Computed values

LaAlO3 in R-3 by LDA => cell volume (hexagonal axes, 30 atoms) 360.3 Å³, volume per atom 12.01 Å³
Ga3PAs2 in Pmm2 by GFN1-xTB (tight binding) => cell volume (Z = 2) 281.7 Å³
La2Se3 in P-3m1 by OFR2 => cell volume (Z = 1) 145.4 Å³
Hf2Mn3Fe in R-3m by PBEsol => cell volume (hexagonal axes) 243.1 Å³, number of atoms in the cell 18, volume per atom 13.51 Å³
ordered Mg0.5Hg0.5Se0.5Te0.5 in R3m by PBE+D3(BJ) => cell volume (hexagonal axes) 361.3 Å³, number of atoms in the cell 12
Rb2Y2PaSe6 in C2/m by r²SCAN+rVV10 => cell volume (22 atoms) 726.0 Å³
Ti6Os5Zn in P4/mmm by PBEsol => cell volume 173.0 Å³, number of atoms in the cell 12, volume per atom 14.42 Å³
B19 TiPd in Pmma by r²SCAN => cell volume (4 atoms) 61.93 Å³
InTaCl8 in P2 by PET-OMat-S+D3(BJ) (machine-learned potential) => cell volume (Z = 1) 278.2 Å³, volume per atom 27.82 Å³
alpha-PbO in P4/nmm by LDA => cell volume 75.31 Å³, number of atoms in the cell 4
BaSnO3 in R-3 by PET-OMat-S (machine-learned potential) => cell volume (hexagonal axes, Z = 6) 504.9 Å³
Ba2Be2O(BO3)2 in P312 by r²SCAN => cell volume 161.7 Å³, number of formula units Z 1
SrNbO3 in Pnma by PBE => cell volume 266.6 Å³, number of atoms in the cell 20
TbMnO3 in Pnma by PBE0 => cell volume (Z = 4) 227.8 Å³
LiTaN2 in I-42d by HSE06 => cell volume 210.1 Å³, number of formula units Z 4
In4AlN2As3 in R3m by PBEsol => cell volume (hexagonal axes) 644.6 Å³, number of atoms in the cell 30, volume per atom 21.49 Å³